Q: What does PET-OMat-S (machine-learned potential) give for GeSn2 in P-3m1?
A: The average volume per atom is 32.4 Å^3/atom.

Q: What does r2SCAN+rVV10 give for C36H28Fe3N10S2 in P-1?
A: The average volume per atom is 10.2 Å^3/atom.

Task: estimate the DD-RSH-CAM with spin-orbit coupling result for barium orthovanadate in R-3m (geometry optimized with r2SCAN).
Answer: calculated band-gap energy 7.21 eV
Experiment gives it an optical gap of 4.0 eV (rhombohedral, fundamental absorption boundary, optical absorption).

Task: estimate the DFT-r2SCAN result for PbO in Aem2 (remark: signs depend on the cell's orientation).
Answer: second-order NLO tensor element d32 -11.0 pm/V, second-order NLO tensor element d31 -5.63 pm/V and second-order NLO tensor element d33 4.26 pm/V

Q: What does DFT-r2SCAN give for Ti5Al3C in P63/mcm?
A: The average volume per atom is 15.3 Å^3/atom.

Task: estimate the DFT-r2SCAN result for BaBeFO4P in Cc.
Answer: total magnetic moment per atom 0.00 μB/atom

Q: What does MS-PBEl give for cadmium pyroarsenate in C2/c?
A: The calculated band-gap energy is 2.26 eV.

Q: What does DFT-PBEsol give for a (0001)-oriented surface of AgPt8 in P-31m (thickness t = 13.6 Å) (remark: doubtful)?
A: The average DOS within approximately ±0.2 eV of the Fermi level is 1.599 states/eV per atom.

Task: estimate the DFT-r2SCAN result for CoNiTa4 in P4/mcc.
Answer: Fermi-level DOS projected onto Ta 5d orbitals (per eV per Ta atom) 0.93, Fermi-level DOS projected onto Co 3d orbitals (per eV per Co atom) 0.65 and Fermi-level DOS projected onto Ni 3d orbitals (per eV per Ni atom) 0.38

Q: What does HSE06 + SOC give for the junction between MgS and Ge0.9375Si0.0625, (110) orientation, at the in-plane lattice constant of GaAs (remark: this method failed a lab check: barrier for electrons)?
A: The conduction-band offset (Ge0.9375Si0.0625 minus MgS) is -0.538 eV.

Q: What does r2SCAN+U give for MgFeGeO4 in Imma?
A: The average Bader charge of Mg is 1.76 e, the average Bader charge of Fe is 1.47 e, the average Bader charge of Ge is 2.44 e and the average Bader charge of O is -1.42 e.

Q: What does DFT-r2SCAN give for Ca3SeS2 in P-3m1?
A: The splitting of the top two valence bands is 0.00 eV.